compound & symmetry & theory & isochoric heat capacity (50 K) [J/(mol K)] & isochoric heat capacity (100 K) [J/(mol K)] & isochoric heat capacity (200 K) [J/(mol K)] & isochoric heat capacity (298 K) [J/(mol K)] & isochoric heat capacity (600 K) [J/(mol K)] & isochoric heat capacity (1000 K) [J/(mol K)] & experiment \\
\hline
AsI$_3$ & R$\bar{3}$, rhombohedral & r2SCAN+rVV10 & 62.0 & 85.2 & 95.6 & 97.6 & 99.2 & 99.6 & heat capacity 105.8 J/(mol K) (single crystal, 298 K) \\
AlGaZnTeSe$_3$ & P1, triclinic & r2SCAN+rVV10 & 58.8 & 110.6 & 150.5 & 163.1 & 171.5 & 173.6 & - \\
In$_5$RhLa & P4/mmm, tetragonal & r2SCAN & 85.4 & 140.7 & 164.5 & 170.1 & 173.6 & 174.3 & - \\
Ca$_2$NF & Fd$\bar{3}$m, cubic & r2SCAN & 12.4 & 42.4 & 74.4 & 86.4 & 96.0 & 98.4 & - \\
SrSO3 & P21/m & r2SCAN & 20.0 & 49.5 & 76.0 & 91.0 & 112.0 & 119.5 & - \\
ScSb$_3$Te$_6$ & R$\bar{3}$m, rhombohedral & r2SCAN+rVV10 & 137 & 207 & 237 & 244 & 248 & 249 & - \\
NbCo$_3$Ba$_4$O$_{12}$ & P1, triclinic & r2SCAN+U & 70 & 170 & 316 & 392 & 466 & 486 & - \\
KBrF4 & I4/mcm & r2SCAN & 44.4 & 83.4 & 118.8 & 132.6 & 144.6 & 147.6 & - \\
RuAgTeO$_6$ & P$\bar{3}$1c, trigonal & r2SCAN & 34.2 & 72.0 & 133.2 & 170.1 & 207.9 & 217.8 & - \\
YMgAg & P-62m & r2SCAN & 30.3 & 54.3 & 68.4 & 71.7 & 74.1 & 74.4 & - \\
K2Co(SeO4)2·2H2O & P-1 & r2SCAN+U & 72 & 158 & 258 & 314 & 391 & 426 & - \\
ScAsS3 & Pnma & r2SCAN+rVV10 & 25.5 & 61.5 & 100.0 & 112.5 & 121.5 & 123.5 & - \\
Cr$_2$AgSe$_4$ & Fd$\bar{3}$m, cubic & r2SCAN & 54.6 & 114.8 & 154.7 & 165.2 & 172.2 & 173.6 & - \\
AlIn$_2$MnS$_6$ & C2/c, monoclinic & r2SCAN & 61 & 128 & 200 & 224 & 243 & 247 & - \\
TeSe$_2$ & C2, monoclinic & r2SCAN+rVV10 & 36.3 & 58.2 & 69.9 & 72.6 & 74.1 & 74.7 & - \\
MoO$_3$ & P6$_3$, hexagonal & r2SCAN & 9.6 & 28.0 & 56.0 & 71.6 & 90.0 & 96.0 & MoO3 (orthorhombic, Pnma): heat capacity 75 J/(mol K) (298 K) \\
η-carbide-type Cu$_2$Ti$_4$O & - & r2SCAN & 21.7 & 77.0 & 133.7 & 153.3 & 168.7 & 172.2 & - \\
SiO$_2$ & I$\bar{4}$2d, tetragonal & r2SCAN & 6.0 & 15.6 & 32.4 & 44.1 & 62.1 & 69.6 & SiO2 (quartz, P3121): heat capacity 45 J/(mol K) (298 K) \\
pyrite-type PtP2 & Pa-3 & r2SCAN & 8.4 & 25.2 & 50.4 & 61.5 & 71.1 & 73.5 & - \\
Zn2InCr3S8 & R-3m & r2SCAN & 56 & 157 & 272 & 311 & 339 & 346 & - \\
MnCsS$_3$ & P$\bar{1}$, triclinic & r2SCAN+rVV10 & 44.5 & 75.5 & 104.5 & 114.5 & 122.0 & 123.5 & - \\
CsSb2S4 & P-1 & r2SCAN+rVV10 & 68.6 & 114.1 & 151.2 & 163.1 & 171.5 & 173.6 & - \\
ThSO$_6$H$_2$ & Pnma, orthorhombic & r2SCAN & 32 & 71 & 123 & 157 & 204 & 223 & - \\
CuRuF6 & P-1 & r2SCAN & 31.2 & 79.2 & 137.6 & 164.0 & 188.8 & 196.0 & - \\